DFT results

Within r²SCAN, Au4SnBi (F-43m) is found to have a 5d-projected electron count per Au site in the occupied bands of 9.7, a barycentre of the filled part of the Au 5d band referenced to the Fermi energy of -4.32 eV, a 5s-projected electron count per Sn site in the occupied bands of 1.9, a barycentre of the filled part of the Sn 5s band referenced to the Fermi energy of -6.48 eV, a 5p-projected electron count per Sn site in the occupied bands of 2.4 and a barycentre of the filled part of the Sn 5p band referenced to the Fermi energy of -3.43 eV.
PdNiTi2 (Pmm2) was studied in r²SCAN, where its 3d-projected electron count per Ti site in the occupied bands equals 2.9, its barycentre of the filled part of the Ti 3d band referenced to the Fermi energy equals -1.91 eV, its 3d-projected electron count per Ni site in the occupied bands equals 8.8, its barycentre of the filled part of the Ni 3d band referenced to the Fermi energy equals -2.15 eV, its 4d-projected electron count per Pd site in the occupied bands equals 9.1 and its barycentre of the filled part of the Pd 4d band referenced to the Fermi energy equals -4.28 eV.
Within r²SCAN, NiRu4Ga5 (P4/mmm) is found to have a 3d-projected electron count per Ni site in the occupied bands of 8.9, a barycentre of the filled part of the Ni 3d band referenced to the Fermi energy of -2.04 eV, a 4d-projected electron count per Ru site in the occupied bands of 7.5, a barycentre of the filled part of the Ru 4d band referenced to the Fermi energy of -2.11 eV, a 4s-projected electron count per Ga site in the occupied bands of 1.0 and a barycentre of the filled part of the Ga 4s band referenced to the Fermi energy of -7.58 eV.
SnAuCsS3 (C2/m) was studied in r2SCAN+rVV10, where its 5p-projected electron count per Cs site in the occupied bands equals 6.0, its occupied Cs 5p band centre relative to the VBM equals -7.84 eV, its 5d-projected electron count per Au site in the occupied bands equals 9.5, its occupied Au 5d band centre relative to the VBM equals -2.87 eV, its 5s-projected electron count per Sn site in the occupied bands equals 1.2 and its occupied Sn 5s band centre relative to the VBM equals -8.21 eV.
PtMg2Si (P63/mmc) was studied in r²SCAN, where its 5d-projected electron count per Pt site in the occupied bands equals 9.2, its barycentre of the filled part of the Pt 5d band referenced to the Fermi energy equals -4.89 eV, its 3p-projected electron count per Si site in the occupied bands equals 3.6 and its barycentre of the filled part of the Si 3p band referenced to the Fermi energy equals -4.19 eV.
Sn5Au2Eu2 (P21/m) was studied in r²SCAN, where its 5d-projected electron count per Eu site in the occupied bands equals 1.8, its barycentre of the filled part of the Eu 5d band referenced to the Fermi energy equals -3.28 eV, its 4f-projected electron count per Eu site in the occupied bands equals 6.9, its barycentre of the filled part of the Eu 4f band referenced to the Fermi energy equals -0.42 eV, its 5d-projected electron count per Au site in the occupied bands equals 9.6 and its barycentre of the filled part of the Au 5d band referenced to the Fermi energy equals -5.15 eV.
Rb5AlMo4O16 (P1) was studied in r²SCAN, where its 4p-projected electron count per Rb site in the occupied bands equals 6.0, its occupied Rb 4p band centre relative to the VBM equals -8.68 eV, its 3p-projected electron count per Al site in the occupied bands equals 0.6, its occupied Al 3p band centre relative to the VBM equals -4.16 eV, its 4d-projected electron count per Mo site in the occupied bands equals 3.5 and its occupied Mo 4d band centre relative to the VBM equals -3.75 eV.
Within r²SCAN, Ga2Y3Si2 (C2/m) is found to have a 4d-projected electron count per Y site in the occupied bands of 2.1, a barycentre of the filled part of the Y 4d band referenced to the Fermi energy of -2.07 eV, a 4s-projected electron count per Ga site in the occupied bands of 1.0, a barycentre of the filled part of the Ga 4s band referenced to the Fermi energy of -7.37 eV, a 4p-projected electron count per Ga site in the occupied bands of 2.4 and a barycentre of the filled part of the Ga 4p band referenced to the Fermi energy of -3.06 eV.
Within r²SCAN, AlNbB4 (Immm) is found to have a 4d-projected electron count per Nb site in the occupied bands of 4.2, a barycentre of the filled part of the Nb 4d band referenced to the Fermi energy of -4.02 eV, a 3p-projected electron count per Al site in the occupied bands of 1.4, a barycentre of the filled part of the Al 3p band referenced to the Fermi energy of -8.10 eV, a 2p-projected electron count per B site in the occupied bands of 2.6 and a barycentre of the filled part of the B 2p band referenced to the Fermi energy of -5.78 eV.
Within r2SCAN+U, NiMgBi2O6 (P21/c) is found to have a 6s-projected electron count per Bi site in the occupied bands of 1.5, a barycentre of the filled part of the Bi 6s band referenced to the Fermi energy of -9.01 eV, a 6p-projected electron count per Bi site in the occupied bands of 1.2, a barycentre of the filled part of the Bi 6p band referenced to the Fermi energy of -4.64 eV, a 3d-projected electron count per Ni site in the occupied bands of 8.2 and a barycentre of the filled part of the Ni 3d band referenced to the Fermi energy of -3.26 eV.
Within r2SCAN+rVV10, CsAuSeS2 (C2/c) is found to have a 5p-projected electron count per Cs site in the occupied bands of 6.0, an occupied Cs 5p band centre relative to the VBM of -8.00 eV, a 5d-projected electron count per Au site in the occupied bands of 9.6, an occupied Au 5d band centre relative to the VBM of -3.13 eV, a 4p-projected electron count per Se site in the occupied bands of 4.1 and an occupied Se 4p band centre relative to the VBM of -3.10 eV.
Within r2SCAN+rVV10, RbGd2Ag3Te5 (Cmcm) is found to have a 4p-projected electron count per Rb site in the occupied bands of 6.0, an occupied Rb 4p band centre relative to the VBM of -11.42 eV, a 4d-projected electron count per Ag site in the occupied bands of 9.9, an occupied Ag 4d band centre relative to the VBM of -4.35 eV, a 5d-projected electron count per Gd site in the occupied bands of 2.0 and a 4f-projected electron count per Gd site in the occupied bands of 7.1.
V3W (Fm-3m) was studied in r²SCAN, where its 3d-projected electron count per V site in the occupied bands equals 3.9, its barycentre of the filled part of the V 3d band referenced to the Fermi energy equals -1.52 eV, its 5d-projected electron count per W site in the occupied bands equals 5.2 and its barycentre of the filled part of the W 5d band referenced to the Fermi energy equals -2.17 eV.
AgRuO3 (R-3) was studied in r²SCAN, where its 4d-projected electron count per Ag site in the occupied bands equals 9.8, its occupied Ag 4d band centre relative to the VBM equals -2.40 eV, its 4d-projected electron count per Ru site in the occupied bands equals 5.6, its occupied Ru 4d band centre relative to the VBM equals -4.43 eV, its 2p-projected electron count per O site in the occupied bands equals 4.9 and its occupied O 2p band centre relative to the VBM equals -4.19 eV.
Within r²SCAN, In3Ti4Hf2 (C2/m) is found to have a 5p-projected electron count per In site in the occupied bands of 2.5 and a barycentre of the filled part of the In 5p band referenced to the Fermi energy of -2.53 eV.
Within r²SCAN, CsLaN4H8 (Cc) is found to have a 5p-projected electron count per Cs site in the occupied bands of 6.0, an occupied Cs 5p band centre relative to the VBM of -7.81 eV, a 5d-projected electron count per La site in the occupied bands of 1.2, an occupied La 5d band centre relative to the VBM of -2.10 eV, a 4f-projected electron count per La site in the occupied bands of 0.2 and an occupied La 4f band centre relative to the VBM of -1.12 eV.
Within r²SCAN, AlInBa2O5 (Imma) is found to have a 3p-projected electron count per Al site in the occupied bands of 0.8, an occupied Al 3p band centre relative to the VBM of -3.66 eV, a 2p-projected electron count per O site in the occupied bands of 5.2 and an occupied O 2p band centre relative to the VBM of -2.18 eV.
Within r²SCAN, SnZn5Sc2 (Cmcm) is found to have a 3d-projected electron count per Sc site in the occupied bands of 2.1, a barycentre of the filled part of the Sc 3d band referenced to the Fermi energy of -1.62 eV, a 3d-projected electron count per Zn site in the occupied bands of 10, a barycentre of the filled part of the Zn 3d band referenced to the Fermi energy of -7.55 eV, a 5s-projected electron count per Sn site in the occupied bands of 1.5 and a barycentre of the filled part of the Sn 5s band referenced to the Fermi energy of -7.93 eV.
Within r²SCAN, SnGa3Ni12 (P4/mmm) is found to have a 3d-projected electron count per Ni site in the occupied bands of 8.9, a barycentre of the filled part of the Ni 3d band referenced to the Fermi energy of -1.94 eV, a 4s-projected electron count per Ga site in the occupied bands of 1.3, a barycentre of the filled part of the Ga 4s band referenced to the Fermi energy of -7.39 eV, a 4p-projected electron count per Ga site in the occupied bands of 2.5 and a barycentre of the filled part of the Ga 4p band referenced to the Fermi energy of -4.32 eV.
Within r²SCAN, CuPtRhZr (Pmmm) is found to have a 3d-projected electron count per Cu site in the occupied bands of 9.7 and a barycentre of the filled part of the Cu 3d band referenced to the Fermi energy of -3.47 eV.
Ni5TbGe3 (Pnma) was studied in r²SCAN, where its 4p-projected electron count per Ge site in the occupied bands equals 3.1 and its barycentre of the filled part of the Ge 4p band referenced to the Fermi energy equals -4.01 eV.
SnIrNiMg (F-43m) was studied in r²SCAN, where its 5p-projected electron count per Sn site in the occupied bands equals 3.2 and its barycentre of the filled part of the Sn 5p band referenced to the Fermi energy equals -4.55 eV.
C11H10F2O2 (P-1) was studied in r2SCAN+rVV10, where its 2p-projected electron count per F site in the occupied bands equals 5.2 and its occupied F 2p band centre relative to the VBM equals -6.13 eV.
Ca2Ir3PdAs4 (P-4m2) was studied in r²SCAN, where its 5d-projected electron count per Ir site in the occupied bands equals 8.0, its barycentre of the filled part of the Ir 5d band referenced to the Fermi energy equals -3.17 eV, its 4d-projected electron count per Pd site in the occupied bands equals 9.2, its barycentre of the filled part of the Pd 4d band referenced to the Fermi energy equals -3.60 eV, its 4s-projected electron count per As site in the occupied bands equals 1.6 and its barycentre of the filled part of the As 4s band referenced to the Fermi energy equals -12.21 eV.